First-principles data

At the PBE level, the (105) surface of Pt2Zn [I4/mmm] shows a surface energy per unit area of 1.51 J m⁻².